{"formula": "orthorhombic ZnAuTa2", "sg": "#35", "xc": "DFT-PBEsol", "Voigt-Reuss-Hill Poisson ratio ν_VRH": 0.378, "vL (polycrystal) [km/s]": 3.907, "shear sound speed (polycrystalline) [km/s]": 1.732, "Debye characteristic temperature from elastic data [K]": 228.8}